First-principles data

Zr2MnSi2 [C2/m] by r²SCAN => elastic constant (C44) 116 GPa, elastic constant (C55) 94.5 GPa, elastic constant (C66) 111 GPa, elastic constant (C15) 0.1 GPa, elastic constant (C25) -1.7 GPa, elastic constant (C35) 4.8 GPa
face-centered cubic nickel, at 300 K by r²SCAN => median free path (heat carriers) 21 nm, median speed (heat carriers) 2.6 km/s, median lifetime (heat carriers) 6.2 ps
P-3m1 Ni2In3(01-11)/F-43m beryllium selenide (110) interface by r2SCAN+rVV10 => shortest distance across 2.36 Å, interface dipole -0.188 eV
La2MgNi2 [#127] by r²SCAN => unscreened plasma energy of free electrons 3.30 eV, least unscreened plasma energy over polarisations 3.14 eV, lowest plasmon 11.65 eV, plasmonic quality −ε1/ε2 at 633 nm 0.29, sunlight absorbed by an opaque piece 37 %, daylight through a 10 nm film 23 %
La2RhB10 [#55] by r²SCAN => shear modulus 148 GPa, Young's modulus 352 GPa, Poisson ratio 0.19, density 5.76 g/cm³, hydrostatic bulk modulus 190 GPa, universal anisotropy index 0.31
monolayer WSe2 on NbN(100) by r2SCAN+rVV10 => spacing 2.964 Å, work function of the contact 3.120 eV, change of vacuum level on adding the sheet 0.722 eV
double perovskite Ba2YSbO6 [#225], n-type carriers by HSE06 + SOC => Seebeck coefficient at 300 K (doping 1e+18 per cm³) -375 μV/K, Seebeck coefficient at 300 K (doping 1e+19 per cm³) -188 μV/K, Seebeck coefficient at 300 K (doping 1e+20 per cm³) -58 μV/K, Seebeck coefficient at 300 K (doping 1e+21 per cm³) -37 μV/K
CaAu4Al8Si [#139] by r²SCAN => reflectance (450 nm) 45 %, reflectance (550 nm) 36 %, reflectance (633 nm) 35 %, reflectance (650 nm) 40 %
MgMnP2O7 [#2] by r2SCAN+U shifted to the HSE06 gap => onset of direct absorption at 1 per μm 6.00 eV, calculated onset above band gap 0.75 eV, onset of direct absorption at 10 per μm 7.85 eV, direct absorption at 589 nm 0.00 per μm, efficiency of an ideal solar cell 0.5 μm thick by direct absorption 0.0 %
Li3LaAs2 [P-3m1], bands: r2scan, direction: fastest, kelvin: 300, field: 100, length: 50 by Monte Carlo on r2SCAN's valleys => maximum drift velocity of electrons 1.01 10⁷ cm/s, field at which electrons reach 90% of their maximum velocity 88 kV/cm, drift velocity of electrons at 100 kV/cm 0.97 10⁷ cm/s, mean energy of electrons at 100 kV/cm 0.165 eV, mean velocity of electrons over their first 50 nm at 100 kV/cm 0.97 10⁷ cm/s, electron mobility along the field by Monte Carlo 140 cm²/(V s)
orthorhombic NiGe [Pnma], (001) surface, no spin by r²SCAN => work function 4.55 eV
Bi3InO6 [#148], N(O), site 18f at 0.06 0.2 0.39, in the growth that favours it most by r2SCAN with HSE06 band edges (remark: further charges may be stable) => formation energy with Fermi level in mid gap 2.55 eV